DFT results

formula & symmetry & method & theoretical band-gap energy [eV] \\
\hline
Rb2K2HgP2 & R-3m & HSE06 & 1.52 \\